Computed values

1. PaCsSe2Cl (P21/m, no. 11): r²SCAN+rVV10 minimum protactinium–chlorine bond distance d_min 2.66 Å, minimum protactinium–selenium bond distance d_min 2.80 Å, minimum cesium–chlorine bond distance d_min 3.41 Å
2. RhNb3S6 (P-1): r²SCAN minimum rhodium–sulfur bond distance d_min 2.38 Å, minimum niobium–sulfur bond distance d_min 2.41 Å
3. FeTlFr2O4 (I-4, no. 82): r²SCAN+U minimum iron–oxygen bond distance d_min 1.88 Å, minimum thallium–oxygen bond distance d_min 2.16 Å, minimum francium–oxygen bond distance d_min 3.09 Å
4. Fe2Ni (C2/m): r²SCAN minimum iron–nickel bond distance d_min 2.43 Å
5. RePb2O5 (P2/c, no. 13): r²SCAN minimum rhenium–oxygen bond distance d_min 1.80 Å, minimum lead–oxygen bond distance d_min 2.25 Å
6. C12H16Cl4N2O6Pt (P-1, no. 2): r²SCAN+rVV10 minimum hydrogen–oxygen bond distance d_min 0.97 Å, minimum nitrogen–hydrogen bond distance d_min 1.03 Å, minimum hydrogen–carbon bond distance d_min 1.08 Å, minimum carbon–oxygen bond distance d_min 1.22 Å, dNN(C–C) 1.38 Å, minimum hydrogen–chlorine bond distance d_min 2.25 Å
7. Pd4SiAs (Pnma, no. 62): r²SCAN minimum palladium–arsenic bond distance d_min 2.45 Å, minimum palladium–silicon bond distance d_min 2.46 Å
8. IrCa3Sr (C2/m, no. 12): r²SCAN minimum calcium–iridium bond distance d_min 2.80 Å, minimum strontium–iridium bond distance d_min 2.94 Å
9. La4SbTe2S (P2/m, no. 10): r²SCAN+rVV10 minimum lanthanum–sulfur bond distance d_min 2.99 Å, minimum lanthanum–antimony bond distance d_min 3.15 Å, minimum lanthanum–tellurium bond distance d_min 3.21 Å